AMSET (on r²SCAN's bands) gives ZnCdGe<sub>2</sub>P<sub>4</sub> [I-4] (light: 520, lifetime: 1, gap: HSE06, bands: semilocal) an electron mobility in the cell of 866.2 cm2/V·s and a μ<sub>p</sub> in the cell of 299.4 cm2/V·s.